Simulation summary

Crystal; Space group; Theory; Result
α-quartz GeO₂; -; MACE-MPA-0 (machine-learned potential); "unit cell volume 129.3 Å³; number of formula units Z 3"
CdCu₄Sc; F-43m; HSE06; unit cell volume (24 atoms) 353.6 Å³